DFT results

[PBE+U] hexagonal Ag6NiO4 [P6_3mc]: calculated k-mesh bandgap (can be wider than the actual bandgap, values under 0.1 eV given as 0) = 0.00 eV